DFT results

r2SCAN predicts that Rb2LiYF6 in Fm-3m has a unit-cell volume (40 atoms) of 615.7 Å³.
r2SCAN gives LiBeSb in P63mc a unit-cell volume of 203.2 Å³ and a number of atoms in the cell of 12.
r2SCAN+rVV10 predicts that K4BeP2 in R-3m has a unit-cell volume (hexagonal axes, 21 atoms) of 663.4 Å³ and a volume per atom of 31.59 Å³.
optB88-vdW gives Sr2CN2F2 in P-3m1 a unit-cell volume of 118.0 Å³, a number of atoms in the cell of 7 and a volume per atom of 16.86 Å³.
PET-MAD-S 1.6 (machine-learned potential) gives ScCuS2 in P3m1 a unit-cell volume (Z = 1) of 72.70 Å³.
r2SCAN gives NiAu4Cu2 in I4/mmm a unit-cell volume of 220.8 Å³ and a number of formula units Z of 2.
PBE gives TaNbP2 in Fmm2 a unit-cell volume of 1023 Å³, a number of formula units Z of 16 and a volume per atom of 15.98 Å³.
r2SCAN gives BeS in P42/mnm a unit-cell volume of 121.1 Å³ and a number of formula units Z of 4.
r2SCAN predicts that SrBeAs2 in Fmm2 has a unit-cell volume of 673.6 Å³ and a number of atoms in the cell of 32.
HSE06 gives BeCdSe2 in Pna21 a unit-cell volume of 354.8 Å³ and a number of formula units Z of 4.
PBEsol predicts that beta-WC has a unit-cell volume of 82.04 Å³, a number of atoms in the cell of 8 and a volume per atom of 10.26 Å³.
PBEsol gives In2SbBi in I-42d a unit-cell volume of 579.8 Å³, a number of atoms in the cell of 16 and a volume per atom of 36.24 Å³.
PBEsol gives rhombohedral BaTiO3 a unit-cell volume (hexagonal axes) of 192.0 Å³ and a number of atoms in the cell of 15.
r2SCAN gives NaIr2P2 in P3121 a unit-cell volume of 262.2 Å³ and a number of atoms in the cell of 15.
r2SCAN predicts that Cr4RhPt in F-43m has a unit-cell volume of 294.8 Å³ and a number of atoms in the cell of 24.
r2SCAN predicts that FeVW4Se12 in Pm has a unit-cell volume (18 atoms) of 387.7 Å³.
r2SCAN gives LaBiO2 in R-3m a unit-cell volume (hexagonal axes, Z = 3) of 253.2 Å³.
r2SCAN gives AuSi15C16 in I-43m a unit-cell volume (Z = 2) of 679.0 Å³ and a volume per atom of 10.61 Å³.
r2SCAN predicts that KBaMgF5 in P4/nmm has a unit-cell volume (16 atoms) of 237.0 Å³.
HSE06 predicts that Hf5NbCo4 in P4/mmm has a unit-cell volume of 172.7 Å³ and a number of atoms in the cell of 10.
PBEsol gives Mo2WPt6Cu3 in Cmmm a unit-cell volume (Z = 2) of 338.3 Å³.
optB88-vdW predicts that SnSeTe in P3m1 has a unit-cell volume of 88.50 Å³ and a number of formula units Z of 1.
r2SCAN predicts that Li2BaCaP2 in C2/m has a unit-cell volume of 266.8 Å³, a number of atoms in the cell of 12 and a volume per atom of 22.24 Å³.
r2SCAN gives AcMg2Ag in Cmcm a unit-cell volume of 432.5 Å³, a number of atoms in the cell of 16 and a volume per atom of 27.03 Å³.